Calculated properties

- TiNi6Sn (space group P4/mmm): r²SCAN Ti 3d orbital occupancy per atom 2.9, centre of gravity of the occupied Ti 3d states with respect to the Fermi energy -2.72 eV, Ni 3d orbital occupancy per atom 8.9, centre of gravity of the occupied Ni 3d states with respect to the Fermi energy -1.98 eV, Sn 5s orbital occupancy per atom 1.5, centre of gravity of the occupied Sn 5s states with respect to the Fermi energy -8.69 eV
- Ca₂FeRuB₂ (space group P4̄m2, No. 115): r2SCAN+rVV10 resistivity × MFP, worst axis 187 ×10⁻¹⁶ Ω m², transport spin polarisation -46 %
- K₂CdCl₄ (space group C2/m, No. 12): PBEsol+D3(BJ) effective mass of electrons 0.42 m0
- delta′-NbN (space group P63/mmc), +1% biaxial strain in the (11-20) plane: PBEsol DOS within ~0.2 eV of E_F 0.206 states/eV per atom, average Fermi velocity 4.515 10⁵ m/s, strain energy per atom 4.438 meV atom⁻¹, mean in-plane normal stress in the tension-positive convention 6.706 GPa
- F-43m CuBr(100) on I-42d ZnSnP2(100), fit 2: HSE06 (remark: not checked against measurements) ΔE_v (film relative to the substrate) 0.54 eV, ΔE_c (film relative to the substrate) 1.00 eV
- Hf₂Cr₃Si (space group P6₃/mmc, No. 194): r²SCAN (remark: The state that began with all its spins parallel has lost its moments, and lies 20 meV per spin above this order in r2SCAN, which is far less than parallel spins do in the model. So its spins don't follow the model, and none of these values can be relied on) Curie-Weiss temperature θ_CW -952 K
- C₂₀H₁₄Cl₆Hg₃N₄ (space group P1̄, No. 2): r2SCAN+rVV10 hole effective mass at 2° from [101] 1.6 m0, hole effective mass at 23° from [101̄] 5.9 m0, hole mass 4° off the (010) normal 39 m0
- C₅H₁₃ClN₂O₂ (space group P2₁, No. 4): r2SCAN+rVV10 C11 41.5 GPa, C12 17.3 GPa, C13 15.2 GPa, C22 35.6 GPa, C23 17.6 GPa, C33 34.2 GPa
- bilayer WAg₂S₄: r2SCAN+rVV10 normal stiffness K_n 44.4 GPa/nm, interlayer sliding stiffness 13.0 GPa/nm, van der Waals gap (nucleus to nucleus) 2.54 Å
- Mo5B2P (space group I4/mcm): r²SCAN Mo 4d projected DOS at the Fermi level (states/eV per Mo atom) 0.87, B 2p projected DOS at the Fermi level (states/eV per B atom) 0.090, P 3p projected DOS at the Fermi level (states/eV per P atom) 0.088
- BaLaBS4 (space group P21/m): r²SCAN strongest IR peak position 146 cm⁻¹, infrared intensity I_IR of the strongest IR-active phonon 501 km/mol, total infrared intensity 2908 km/mol, maximum polar-mode LO frequency ω_LO 652 cm⁻¹
- PtPd₃Ag₂(001) slab (space group P2₁/m, No. 11), 8.4 Å thick layer: vdW-DF-C09 (remark: doubtful: it includes the strain energy of another functional's geometry) surface energy σ 1.89 J/m2